PET-MAD-S 1.6 (machine-learned potential) run on AlGaIn5N7 in #160 finished: conventional cell volume (hexagonal axes) = 483.2 Å³, number of atoms in the cell = 42, volume per atom = 11.50 Å³